Calculations on Mn substituting for Fe (site 1 of 4) in Fe4Co4PtNi (space group P4mm) (1 in 16) with r²SCAN yield an electronic DOS in a window of about ±0.4 eV centered on the Fermi energy of 0.448 states/eV per atom, a degree of spin polarisation around EF of -42.26 %, a total magnetic moment per cell of 80.6 Bohr magnetons and a max. atomic spin moment ms of 3.449 Bohr magnetons. With HSE06, we obtain for Mn₂Hf₂CSi₂ (space group I4/mmm, tetragonal) (remark: doubtful) a Voigt–Reuss–Hill shear modulus of 89.86 GPa, a Hill Young's modulus EH of 213.6 GPa, a stiffness matrix element C11 of 256.4 GPa, a stiffness matrix element C12 of 47.46 GPa, a stiffness matrix element C13 of 28.50 GPa and a stiffness matrix element C33 of 309.0 GPa. Calculations on TlSr₂Cu₂AmO₇ (space group Pmm2, orthorhombic) with r²SCAN yield a formation energy of -2.00 eV/atom. With r²SCAN, we obtain for Y₂SiTe (space group R3̄m, rhombohedral) a crystallographic density Dx of 5.02 g/cc, an energy relative to the most stable decomposition products of 11 meV atom⁻¹, an E_coh per atom of 5.09 eV/atom and a DOS at EF of 0.11 per eV per atom. Calculations on ordered K₀.₇₅Rb₀.₂₅MgBi (space group I4mm, tetragonal) with PBEsol0 yield a mean atomic volume of 33.2 Å3/atom. Calculations on GaC₅NH₅I₃ (space group P1̄, triclinic) with r2SCAN+rVV10 yield an EFG Vzz (N) of -3.82 ×10²¹ V/m², an EFG asymmetry parameter η at the N site of 0.22, a size of the N NMR quadrupolar coupling CQ of 1.89 MHz, a highest N NQR frequency of 1.52 MHz, an EFG Vzz (Ga) of -1.15 ×10²¹ V/m² and an EFG asymmetry parameter η at the Ga site of 0.26. With r²SCAN, we obtain for intermetallic Nb₃VMn₂ (space group P4/mmm, tetragonal) a real part of the dielectric function at 633 nm of 2.8 and an imaginary permittivity ε″ at 633 nm of 32. With r2SCAN+rVV10, we obtain for the plutonium arsenide PuAs (space group Fm3̄m, cubic) a density of states at the Fermi level with spin-orbit coupling of 0.21 per eV per atom.